With r²SCAN, we obtain for GaSnSbO₆ in P3̄1c a nearest-neighbour Ga–O distance of 1.97 Å, a nearest-neighbour Sb–O distance of 1.98 Å and a nearest-neighbour Sn–O distance of 2.09 Å.
With r²SCAN, we obtain for MnNi₅ in Cmmm a cell volume per atom of 11 A^3/atom.
Calculations on NbNiCu in Immm with r²SCAN yield a wavelength of the dip in R(λ) of 640 nm and a reflectance at the local minimum of the reflection spectrum of 53 %.
With r²SCAN, we obtain for La2NiGaSe5 in Cmc21 a Ga NQCC (absolute value) of 5.88 MHz and a highest NQR transition frequency for Ga of 3.04 MHz.
Calculations on La₂Ni₃Si₅ in Ibam with r²SCAN yield a color coordinate L* of 75, an a* (CIELAB colour) of 1, a b* of 1 and a colour coordinate C* (CIELAB) of 1.
Calculations on a F_S center in ordered Bi₂Se₁.₅S₁.₅ in Pmc2₁ (Wyck. 2b, frac. coords. 0.5 0.45 0.27) with HSE (remark: further charges may be stable) yield a (+/-) CTL above the VBM of 1.59 eV and a (+/-) CTL below the CBM of 0.09 eV.
Calculations on HgInI in P3m1 with r2SCAN+rVV10 yield a DOS at the Fermi level (SOC included) of 0.03 per eV per atom.
Calculations on La2Lu3YMoSb2 in Amm2 with r²SCAN yield a shear modulus of elasticity of 38 GPa and a tensile modulus of 94 GPa.
With r2SCAN+SOC, we obtain for TlPd₂S₃ in R3̄m a spin-orbit-induced spin splitting in the valence band of 0.00 meV, a coefficient α of the SOC-induced valence-band spin splitting of 0.00 eV Å, an energy separation of the spin-split conduction bands of 0.00 meV and a spin-splitting strength α in the conduction band of 0.00 eV Å.
Calculations on SrLa₂Zn₂Ga₂ in R3̄m with r²SCAN yield a nearest-neighbour Zn–Ga distance of 2.61 Å, a nearest-neighbour La–Zn distance of 3.12 Å and a nearest-neighbour Sr–Ga distance of 3.47 Å.
Calculations on SrGa₂O₄ in P2₁/c with r²SCAN yield a rate of change of the band gap with pressure of 35.3 meV/GPa, a computed band gap volume deformation potential of -2.89 eV, a computed volume deformation potential of the minimum direct band gap of -2.89 eV and a bulk modulus under hydrostatic loading of 81.8 GPa.
With PET-MAD-S 1.6 (machine-learned potential), we obtain for LaLuIr₄B₄N₂ in Cmmm a cell volume per atom of 12 A^3/atom.
Calculations on CsBeI₃ in C2/m with r2SCAN+rVV10 yield an elastic stiffness C46 of 1.2 GPa.
With HSE, we obtain for a Hᵢ⁰ center in Y₃Pd₂ in R3̄ (yttrium-rich, 30 atoms/cell) (remark: doubtful: it includes the strain energy of another functional's geometry) a defect formation enthalpy ΔH_f of -0.9 eV.
With r²SCAN, we obtain for a self-trapped hole polaron in hexagonal perovskite Ba₅Ta₄O₁₅ an energy gain upon self-trapping of 0.68 eV, a level energy relative to the VBM (E − E_VBM) of 2.08 eV and a lattice distortion energy of 1.40 eV.
Calculations on PdAlTe4 in C2/m (-2.4% biaxial strain in the (001) plane) with PET-OMAD-S (machine-learned potential) yield an energy relative to the unstrained structure of 10.04 meV/atom and an average in-plane stress (σ_xx + σ_yy)/2 (tensile > 0) of -2.864 GPa.